In3AlN3As in Pmm2 by DFT-PBEsol → volume of the conventional unit cell (Z = 1) 134.4 Å³
Ti9S10 in P63/mmc by r2SCAN+rVV10 → unit cell volume (Z = 2) 585.6 Å³
GaAlSiO5 in P-1 by DFT-PBEsol → conventional cell volume (32 atoms) 309.1 Å³
FeB2 in Pmmn by SG4 → conventional cell volume 44.91 Å³, number of formula units Z 2